Calculated properties

Immm Na2PtO2(001) on I41/amd HfSiO4(110) by r2SCAN+rVV10 → work of interfacial separation 0.41 J/m2, shortest film–substrate distance 2.48 Å, interface dipole potential -0.37 eV
hexagonal NaSm3GeS7 (space group P63, no. 173) by DFT-r2SCAN → ordinary refractive index 2.546, refractive index for light polarized along the c axis 2.584
clinoenstatite (MgSiO3) (space group P21/c), Pr on Mg's site, site 4e at 0.24 0.01 0.46 by r2SCAN with HSE06 band edges → zero-phonon line for hole capture in charge state 0 5.78 eV, lattice reorganization energy λ (h⁺ capture, initial q = 0) 0.95 eV, mean phonon energy of the q → q + 1 hole-capture transition with q = 0 81 meV, lower bound on the HR factor for hole capture at charge 0 11.6, classical energy barrier for hole capture by multiphonon emission at charge 0 6.18 eV, PL peak position for radiative hole capture by the 0 charge state 4.83 eV
orthorhombic ZnCrSnS4 (space group Imma, no. 74) by DFT-r2SCAN → bulk elastic modulus 76 GPa